Computed values

hexagonal Na3Sb [P63/mmc] was studied in r2SCAN meta-GGA, where its magnetic moment equals 0.00 μB per formula unit.
Within r2SCAN meta-GGA, KTa4Si8N16 [P-6m2] is found to have a total spin moment of 0.00 μB/formula unit.
CoNi2In [I-4m2] was studied in optB86b-vdW+SOC (remark: another spin order may be lower), where its total spin moment equals 1.87 μB per formula unit.
Cd14SnTe16 [Cm] was studied in r2SCAN+rVV10, where its net magnetic moment equals 0.00 μB per formula unit.
Cs2TlVO4 [P2_1/m] was studied in PBE+U, where its net moment equals 0.00 μB per formula unit.
Within r2SCAN meta-GGA, Zr2O3 [P-4m2] is found to have a magnetic moment of 0.00 μB/formula unit.
Within r2SCAN meta-GGA, Sc6Al2N [Fm-3m] (remark: the magnetic order is undecided) is found to have a magnetic moment of 0.83 μB per formula unit.
Within r2SCAN+rVV10, alpha-HgI2 [P42/nmc] is found to have a total magnetic moment of 0.00 μB/formula unit.
Co2PtNi2 [R3m] was studied in GGA-PBE (remark: another spin order may be lower), where its total spin moment per formula unit equals 4.92 μB.
MnO [I-4m2] was studied in PBE+U, where its magnetic moment equals 0.00 μB per formula unit.
MnSnS2 [R-3m] was studied in r2SCAN meta-GGA, where its net magnetic moment equals 3.79 μB per formula unit.
Within r2SCAN+U+rVV10, TiCl2F [P4_2/mmc] (remark: the magnetic order is undecided) is found to have a total magnetic moment per formula unit of 1.0 μB.
LaY2Au2 [P4/mbm] was studied in r2SCAN meta-GGA, where its magnetic moment equals 0.00 μB/formula unit.
In2V3Cl8 [P6_3mc] was studied in r2SCAN+rVV10 (remark: the magnetic order is undecided), where its magnetic moment equals 0.00 μB per formula unit.
Mn2FeGe3 [Cmmm] was studied in MGGAC, where its net moment equals 6.17 μB per formula unit.
Li3(BH4)I2 [Cmc2_1] was studied in GGA-PBE, where its total magnetic moment per formula unit equals 0.00 μB.
Within r2SCAN meta-GGA, La2ZnPtO6 [R-3] is found to have a magnetic moment of 0.00 μB/formula unit.
LiMgScTe3 [P6322] was studied in r2SCAN+rVV10, where its magnetic moment per formula unit equals 0.00 μB.
Co8Ni4P5 [I4/m] was studied in GGA-PBE, where its magnetic moment equals 0.00 μB/formula unit.
Within r2SCAN+rVV10, CuInSn2SiN4 [P1] is found to have a magnetic moment per formula unit of 0.00 μB.
Within r2SCAN+rVV10, (CO2)(Br2) [C2/m] is found to have a total spin moment per formula unit of 0.00 μB.
Fe2Pt3Ni2 [I4mm] was studied in GGA-PBEsol (remark: another spin order may be lower), where its total magnetic moment equals 7.74 μB/formula unit.
Within r2SCAN meta-GGA, La2PdRhO6 [C2/m] is found to have a net moment of 0.00 μB per formula unit.
Within r2SCAN meta-GGA, ZrGeF6 [R-3] is found to have a net moment of 0.00 μB/formula unit.